Q: What does r²SCAN+SOC give for NbMo2C [No. 63] (keeping the NbV2C lattice)?
A: The calculated band gap is 0.00 eV.